Computed values

monoclinic BaTi2P4O14 (C2/c) / r²SCAN+U / energy above the ground-state hull 8 meV per atom / theoretical density 3.53 g/cc
Ti3SiC (Cmcm) / r2SCAN / shear elastic modulus 114 GPa / Young's modulus E 281 GPa